DFT results

With HSE12, we obtain for Ni3Sb (P63/mmc) a volume of the conventional unit cell (Z = 2) of 98.82 Å³. With DFT (PBEsol), we obtain for CsMnCl3 (R-3m) (remark: not the ground state) a unit cell volume (hexagonal axes) of 1211 Å³, a number of atoms in the cell of 45 and a volume per atom of 26.91 Å³. Calculations on Al3BaZn (#107) with DFT (r2SCAN) yield a volume of the unit cell of 227.1 Å³ and a number of atoms in the cell of 10. Calculations on In9La11Ni4 (#65) with MACE-MPA-0 (machine-learned potential) yield a unit cell volume of 1310 Å³ and a number of atoms in the cell of 48. With optB86b-vdW, we obtain for Gd2O3 (#206) a unit cell volume (Z = 16) of 1256 Å³. Calculations on BaGe2Ni (#166) with DFT (PBEsol) yield a cell volume V (hexagonal axes) of 256.7 Å³ and a number of formula units Z of 3. With rev-vdW-DF2, we obtain for Br32Ga8Ge3Zr (#12) a cell volume (88 atoms) of 2833 Å³ and a volume per atom of 32.19 Å³. Calculations on Ag2MgSe4Si (#121) with r2SCAN+rVV10 yield a cell volume V (16 atoms) of 397.0 Å³.